According to MACE-MPA-0 (machine-learned potential), tetragonal Ag1 Cu1 In4 [I422, #97] has a unit-cell volume of 261.3 Å³ and a number of atoms in the cell of 12.
According to r²SCAN+D3(BJ), anatase HfO<sub>2</sub> [I4<sub>1</sub>/amd, #141] has a volume of the conventional unit cell of 167.2 Å³, a number of formula units Z of 4 and a volume per atom of 13.94 Å³.
According to r2SCAN meta-GGA, tetragonal Ge1 Si1 W1 [I4mm, #107] has a cell volume (Z = 2) of 85.32 Å³.
At the r2SCAN meta-GGA level, orthorhombic Ir5 Mo1 [Cmmm, #65] shows a unit cell volume (12 atoms) of 172.5 Å³.